With r2SCAN+U, we obtain for cubic FeEu2H6 (space group Fm-3m) an exchange constant A of 1.0 pJ/m.